Calculations on Na<sub>2</sub>MgAlGe<sub>2</sub> (space group P-4m2, tetragonal) with r2SCAN yield a mass per unit volume of 3.02 g cm⁻³, an E<sub>compound</sub> − E<sub>competing</sub> phases of 17 meV atom⁻¹, an energy of cohesion of 2.78 eV atom⁻¹ and a D(E<sub>F</sub>) of 0.23 per eV per atom.

With r2SCAN, we obtain for Ca2Ag2SiO5 (space group P4/nbm) a mass per unit volume of 4.75 g cm⁻³, an E<sub>compound</sub> − E<sub>competing</sub> phases of 286 meV atom⁻¹, an energy of cohesion of 4.96 eV atom⁻¹ and a D(E<sub>F</sub>) of 0.07 per eV per atom.

With r2SCAN, we obtain for Hf<sub>2</sub>WSi<sub>2</sub> (space group P4/mbm, tetragonal) a mass per unit volume of 12.01 g cm⁻³, an E<sub>compound</sub> − E<sub>competing</sub> phases of -8 meV atom⁻¹, an energy of cohesion of 6.75 eV atom⁻¹ and a D(E<sub>F</sub>) of 0.25 per eV per atom.

Calculations on NbPdZn<sub>2</sub> (space group P4/mmm, tetragonal) with r2SCAN yield a mass per unit volume of 8.96 g cm⁻³, an E<sub>compound</sub> − E<sub>competing</sub> phases of 275 meV atom⁻¹, an energy of cohesion of 3.49 eV atom⁻¹ and a D(E<sub>F</sub>) of 0.75 per eV per atom.

With r2SCAN, we obtain for AgLaSe<sub>2</sub> (space group R-3m, rhombohedral) a mass per unit volume of 6.438 g cm⁻³, a mean nearest-neighbour (NN) spacing of 2.964 Å, a lattice parameter a of 4.394 Å, a cell parameter along the c axis of 18.73 Å and a mean distance between the lanthanum site and the 6 closest atoms of 3.008 Å.

With r²SCAN+rVV10, we obtain for In<sub>2</sub>SnO<sub>4</sub> (space group Pbca, orthorhombic) a mass per unit volume of 6.49 g cm⁻³, an E<sub>compound</sub> − E<sub>competing</sub> phases of 45 meV atom⁻¹ and an energy of cohesion of 4.62 eV atom⁻¹.

Calculations on Zn2O (space group Pm) with r2SCAN yield a mass per unit volume of 6.22 g cm⁻³, an E<sub>compound</sub> − E<sub>competing</sub> phases of 25 meV atom⁻¹, an energy of cohesion of 2.99 eV atom⁻¹ and a D(E<sub>F</sub>) of 0.08 per eV per atom.

With r2SCAN, we obtain for W3TeO12 (space group R-3) a mass per unit volume of 7.174 g cm⁻³, a lattice parameter a of 5.153 Å, a cell parameter along the c axis of 26.30 Å, a mean Te–neighbor distance (6 nearest neighbors) of 1.900 Å and a mean W–neighbor distance (6 nearest neighbors) of 1.905 Å.

With r²SCAN+rVV10, we obtain for SrGeSe<sub>2</sub> (space group Pnma, orthorhombic) a mass per unit volume of 4.70 g cm⁻³, an E<sub>compound</sub> − E<sub>competing</sub> phases of 121 meV atom⁻¹ and an energy of cohesion of 4.07 eV atom⁻¹.

Calculations on In<sub>2</sub>Bi (space group P6<sub>3</sub>/mmc, hexagonal) with PBEsol yield a mass per unit volume of 8.73 g cm⁻³, an E<sub>compound</sub> − E<sub>competing</sub> phases of 12 meV atom⁻¹ and a D(E<sub>F</sub>) of 0.47 per eV per atom.

With r2SCAN, we obtain for ZnTiN2 (space group P3m1) a mass per unit volume of 5.54 g cm⁻³, an E<sub>compound</sub> − E<sub>competing</sub> phases of 44 meV atom⁻¹ and an energy of cohesion of 4.95 eV atom⁻¹.

With r²SCAN+rVV10, we obtain for a-Al<sub>0.54</sub>B<sub>0.46</sub>O<sub>1.5</sub> (remark: a learned potential made the glass) a dens. of 2.58 g cm⁻³.